Calculated properties

Pt4Cu [#139] was studied in DFT-PBEsol, where its frequency of the lowest Γ-point optical mode (negative values denote imaginary frequencies) equals 62.10 cm-1.
Within DFT (LDA), ordered Ba0.5Ca0.5As [#187] (uniaxial strain ε = +2% along [1-100]) is found to have a frequency of the lowest Γ-point optical mode (negative values denote imaginary frequencies) of 92.48 cm-1.
MgLuAlO4 [#74] (uniaxial strain ε = -1% along [010]) was studied in DFT (r2SCAN), where its frequency of the lowest Γ-point optical mode (negative values denote imaginary frequencies) equals 73.01 cm-1, its mean high-frequency relative permittivity equals 3.341 and its long-wavelength index of refraction (isotropic average) equals 1.828.
YVN2 [#194] (at the lattice parameters of YNbN2) was studied in DFT-PBEsol, where its frequency of the lowest Γ-point optical mode (negative values denote imaginary frequencies) equals 82.90 cm-1.